r2SCAN+rVV10 shifted to the HSE06 gap gives C4H8N10O6 (P21/c) a threshold energy for direct absorption of 1 per micrometer of 4.15 eV, a calculated absorption onset relative to the band gap of 0.00 eV, a threshold energy for direct absorption of 10 per micrometer of 4.16 eV, an absorption coefficient at 589 nm from direct transitions of 0.00 per μm and an ideal solar cell efficiency for a 0.5 μm thick absorber with direct absorption only of 0.0 %.

r2SCAN shifted to the HSE06 gap predicts that RbLu(SeO₄)₂ (P3̄) has a threshold energy for direct absorption of 1 per micrometer of 6.73 eV, a calculated absorption onset relative to the band gap of 0.62 eV, a threshold energy for direct absorption of 10 per micrometer of 6.87 eV, an absorption coefficient at 589 nm from direct transitions of 0.00 per μm and an ideal solar cell efficiency for a 0.5 μm thick absorber with direct absorption only of 0.0 %.

r2SCAN shifted to the HSE06 gap gives KNbO₃ (potassium niobium oxide) (Amm2) a threshold energy for direct absorption of 1 per micrometer of 4.40 eV, a calculated absorption onset relative to the band gap of 0.98 eV, a threshold energy for direct absorption of 10 per micrometer of 4.59 eV, an absorption coefficient at 589 nm from direct transitions of 0.00 per μm and an ideal solar cell efficiency for a 0.5 μm thick absorber with direct absorption only of 0.0 %.

r2SCAN shifted to the HSE06 gap predicts that Eu₆TeO₁₂ (R3̄) has a threshold energy for direct absorption of 1 per micrometer of 3.25 eV, a calculated absorption onset relative to the band gap of 0.04 eV, a threshold energy for direct absorption of 10 per micrometer of 3.35 eV, an absorption coefficient at 589 nm from direct transitions of 0.00 per μm and an ideal solar cell efficiency for a 0.5 μm thick absorber with direct absorption only of 2.5 %.

r2SCAN shifted to the HSE06 gap gives NaAg₂IrCl₆ (sodium silver iridium chloride) (R3̄) a threshold energy for direct absorption of 1 per micrometer of 3.59 eV, a calculated absorption onset relative to the band gap of 0.10 eV, a threshold energy for direct absorption of 10 per micrometer of 3.81 eV, an absorption coefficient at 589 nm from direct transitions of 0.00 per μm and an ideal solar cell efficiency for a 0.5 μm thick absorber with direct absorption only of 1.0 %.

r2SCAN+rVV10 shifted to the HSE06 gap gives C₁₄H₁₁N₅ (P1̄) a threshold energy for direct absorption of 1 per micrometer of 3.75 eV, a calculated absorption onset relative to the band gap of 0.06 eV, a threshold energy for direct absorption of 10 per micrometer of 3.75 eV, an absorption coefficient at 589 nm from direct transitions of 0.00 per μm and an ideal solar cell efficiency for a 0.5 μm thick absorber with direct absorption only of 0.4 %.

r2SCAN+U+rVV10 shifted to the HSE06 gap predicts that Rb₂SrMnI₆ (rubidium strontium manganese iodide) (R3̄) has a threshold energy for direct absorption of 1 per micrometer of 4.45 eV, a calculated absorption onset relative to the band gap of 0.10 eV, a threshold energy for direct absorption of 10 per micrometer of 4.65 eV, an absorption coefficient at 589 nm from direct transitions of 0.00 per μm and an ideal solar cell efficiency for a 0.5 μm thick absorber with direct absorption only of 0.0 %.

r2SCAN+rVV10 shifted to the HSE06 gap predicts that Cs3Ca2CdBr9 (P-3m1) has a threshold energy for direct absorption of 1 per micrometer of 4.90 eV, a calculated absorption onset relative to the band gap of 0.31 eV, a threshold energy for direct absorption of 10 per micrometer of 5.26 eV, an absorption coefficient at 589 nm from direct transitions of 0.00 per μm and an ideal solar cell efficiency for a 0.5 μm thick absorber with direct absorption only of 0.0 %.

r2SCAN shifted to the HSE06 gap gives AgTiF₅ (silver titanium fluoride) (C2/c) a threshold energy for direct absorption of 1 per micrometer of 3.52 eV, a calculated absorption onset relative to the band gap of 0.11 eV, a threshold energy for direct absorption of 10 per micrometer of 3.63 eV, an absorption coefficient at 589 nm from direct transitions of 0.00 per μm and an ideal solar cell efficiency for a 0.5 μm thick absorber with direct absorption only of 1.2 %.

r2SCAN+rVV10 shifted to the HSE06 gap predicts that RbTlGeOSe₂ (C2/m) has a threshold energy for direct absorption of 1 per micrometer of 2.88 eV, a calculated absorption onset relative to the band gap of 0.17 eV, a threshold energy for direct absorption of 10 per micrometer of 3.51 eV, an absorption coefficient at 589 nm from direct transitions of 0.00 per μm and an ideal solar cell efficiency for a 0.5 μm thick absorber with direct absorption only of 6.2 %.

r2SCAN shifted to the HSE06 gap predicts that ZnTiN₂ (zinc titanium nitride) (I4̄2d) has a threshold energy for direct absorption of 1 per micrometer of 3.70 eV, a calculated absorption onset relative to the band gap of 0.97 eV, a threshold energy for direct absorption of 10 per micrometer of 3.97 eV, an absorption coefficient at 589 nm from direct transitions of 0.00 per μm and an ideal solar cell efficiency for a 0.5 μm thick absorber with direct absorption only of 0.4 %.

r2SCAN+rVV10 shifted to the HSE06 gap predicts that C₆H₁₄ClNO₅ (P2₁) has a threshold energy for direct absorption of 1 per micrometer of 7.44 eV, a calculated absorption onset relative to the band gap of 0.04 eV, a threshold energy for direct absorption of 10 per micrometer of 7.94 eV, an absorption coefficient at 589 nm from direct transitions of 0.00 per μm and an ideal solar cell efficiency for a 0.5 μm thick absorber with direct absorption only of 0.0 %.

r2SCAN+U shifted to the HSE06 gap gives BiMnO(PO4) (P21/c) a threshold energy for direct absorption of 1 per micrometer of 4.28 eV, a calculated absorption onset relative to the band gap of 0.15 eV, a threshold energy for direct absorption of 10 per micrometer of 5.63 eV, an absorption coefficient at 589 nm from direct transitions of 0.00 per μm and an ideal solar cell efficiency for a 0.5 μm thick absorber with direct absorption only of 0.0 %.

r2SCAN+rVV10 shifted to the HSE06 gap gives K2ScHBr6 (P-1) a threshold energy for direct absorption of 1 per micrometer of 4.52 eV, a calculated absorption onset relative to the band gap of 0.03 eV, a threshold energy for direct absorption of 10 per micrometer of 4.60 eV, an absorption coefficient at 589 nm from direct transitions of 0.00 per μm and an ideal solar cell efficiency for a 0.5 μm thick absorber with direct absorption only of 0.0 %.

r2SCAN shifted to the HSE06 gap predicts that Ba2YTaO6 (C2/m) has a threshold energy for direct absorption of 1 per micrometer of 5.30 eV, a calculated absorption onset relative to the band gap of 0.23 eV, a threshold energy for direct absorption of 10 per micrometer of 5.57 eV, an absorption coefficient at 589 nm from direct transitions of 0.00 per μm and an ideal solar cell efficiency for a 0.5 μm thick absorber with direct absorption only of 0.0 %.

r2SCAN shifted to the HSE06 gap predicts that Gd₃ONS₂ (C2/m) has a threshold energy for direct absorption of 1 per micrometer of 3.45 eV, a calculated absorption onset relative to the band gap of 0.42 eV, a threshold energy for direct absorption of 10 per micrometer of 3.79 eV, an absorption coefficient at 589 nm from direct transitions of 0.00 per μm and an ideal solar cell efficiency for a 0.5 μm thick absorber with direct absorption only of 1.9 %.

r2SCAN shifted to the HSE06 gap gives PbCdF₆ (lead cadmium fluoride) (P3̄1c) a threshold energy for direct absorption of 1 per micrometer of 4.84 eV, a calculated absorption onset relative to the band gap of 0.54 eV, a threshold energy for direct absorption of 10 per micrometer of 5.25 eV, an absorption coefficient at 589 nm from direct transitions of 0.00 per μm and an ideal solar cell efficiency for a 0.5 μm thick absorber with direct absorption only of 0.0 %.

r2SCAN shifted to the HSE06 gap predicts that Gd₃InO₆ (gadolinium indium oxide) (R3̄) has a threshold energy for direct absorption of 1 per micrometer of 5.22 eV, a calculated absorption onset relative to the band gap of 0.25 eV, a threshold energy for direct absorption of 10 per micrometer of 6.08 eV, an absorption coefficient at 589 nm from direct transitions of 0.00 per μm and an ideal solar cell efficiency for a 0.5 μm thick absorber with direct absorption only of 0.0 %.

r2SCAN shifted to the HSE06 gap predicts that La₂YRhO₆ (lanthanum yttrium rhodium oxide) (P2₁/c) has a threshold energy for direct absorption of 1 per micrometer of 3.88 eV, a calculated absorption onset relative to the band gap of 0.25 eV, a threshold energy for direct absorption of 10 per micrometer of 4.35 eV, an absorption coefficient at 589 nm from direct transitions of 0.00 per μm and an ideal solar cell efficiency for a 0.5 μm thick absorber with direct absorption only of 0.2 %.

r2SCAN+rVV10 shifted to the HSE06 gap gives C₁₃H₁₂ClNO (P2₁) a threshold energy for direct absorption of 1 per micrometer of 2.86 eV, a calculated absorption onset relative to the band gap of 0.10 eV, a threshold energy for direct absorption of 10 per micrometer of 2.93 eV, an absorption coefficient at 589 nm from direct transitions of 0.00 per μm and an ideal solar cell efficiency for a 0.5 μm thick absorber with direct absorption only of 5.9 %.

r2SCAN+rVV10 shifted to the HSE06 gap gives C₁₆H₁₆FNO₃ (P2₁) a threshold energy for direct absorption of 1 per micrometer of 3.46 eV, a calculated absorption onset relative to the band gap of 0.02 eV, a threshold energy for direct absorption of 10 per micrometer of 3.47 eV, an absorption coefficient at 589 nm from direct transitions of 0.00 per μm and an ideal solar cell efficiency for a 0.5 μm thick absorber with direct absorption only of 1.3 %.

r2SCAN+rVV10 shifted to the HSE06 gap gives C₂H₇NO₂S (P2₁/c) a threshold energy for direct absorption of 1 per micrometer of 8.05 eV, a calculated absorption onset relative to the band gap of 0.73 eV, a threshold energy for direct absorption of 10 per micrometer of 8.61 eV, an absorption coefficient at 589 nm from direct transitions of 0.00 per μm and an ideal solar cell efficiency for a 0.5 μm thick absorber with direct absorption only of 0.0 %.

r2SCAN+rVV10 shifted to the HSE06 gap predicts that GaBrCl (C2/m) has a threshold energy for direct absorption of 1 per micrometer of 3.99 eV, a calculated absorption onset relative to the band gap of 0.05 eV, a threshold energy for direct absorption of 10 per micrometer of 4.34 eV, an absorption coefficient at 589 nm from direct transitions of 0.00 per μm and an ideal solar cell efficiency for a 0.5 μm thick absorber with direct absorption only of 0.0 %.

r2SCAN shifted to the HSE06 gap predicts that LiAcO(TeO3) (P21/m) has a threshold energy for direct absorption of 1 per micrometer of 4.12 eV, a calculated absorption onset relative to the band gap of 0.07 eV, a threshold energy for direct absorption of 10 per micrometer of 4.19 eV, an absorption coefficient at 589 nm from direct transitions of 0.00 per μm and an ideal solar cell efficiency for a 0.5 μm thick absorber with direct absorption only of 0.0 %.